Simulation summary

amorphous La2O3, interstitial Ca
functional: hybrid DFT (HSE06)
remark: this method failed its lab check; a learned potential made the glass
σ[ε(+2/+1)] over sites, level referenced to the VBM: 0.23 eV
σ[ε(+1/0)] over sites, level referenced to the VBM: 0.22 eV